Computed values

AM05 run on cubic LiCo2Ge [Fm-3m] finished: density of states within about 0.2 eV of the Fermi energy = 0.642 states/eV per atom, average electron speed at the Fermi level = 3.504 10⁵ m/s